According to DFT (PBEsol), Nb3 Ta4 W1 (space group #123) (-0.8% uniaxial strain along [100]) has a calculated band gap of 0.0 eV. At the hybrid DFT (HSE06) level, Mg2ScAlO5 (space group R3m) shows a calculated band gap of 5.7 eV. According to GW (G0W0 from r²SCAN), LN-type ZnSnO$_3$ has a calculated band gap of 3.4 eV. Measurements on ZnSnO3 (R3c) find a band gap of 3.4 eV. According to AM05, BaBiSe2F (space group P4/nmm) (+1.5% uniaxial strain along [110]) has a calculated band gap of 0.7 eV. According to hybrid DFT (HSE06), Au3 P1 S2 Se2 (space group #31) has a calculated band gap of 1.5 eV. At the hybrid DFT (HSE06) level, MgSn3 (space group Pm-3m) shows a calculated band gap of 0.0 eV. At the r²SCAN+rVV10 level, Bi1 La4 N1 Sn1 (space group #63) shows a calculated band gap of 0.0 eV. At the DFT (r2SCAN) level, TlPbBr3 (space group Cmcm) shows a calculated band gap of 2.8 eV. According to hybrid DFT (HSE06), Sc1 Se2 Tl1 (space group #166) has a calculated band gap of 1.1 eV. According to hybrid DFT (HSE06), Na1 O6 Rb1 Ta2 (space group #225) (on the lattice of KNaTa2O6) has a calculated band gap of 3.6 eV. At the DFT (r2SCAN) level, Al1 B1 Mg1 O4 (space group #62) shows a calculated band gap of 7.2 eV. At the hybrid DFT (HSE06) level, Br6 Ga2 Th1 (space group #58) shows a calculated band gap of 3.6 eV.